First-principles data

formula, theory, remark, kAF (T = 300 K) [W/m·K], thermal diffusivity α at 300 K [mm²/s]
glassy ZnO-WO3-In2O3 (molar ratio 80.8:15.5:3.6), r²SCAN+rVV10, a learned potential made the glass; this method failed its lab check; its conductivities tend to be low, 0.709, 0.268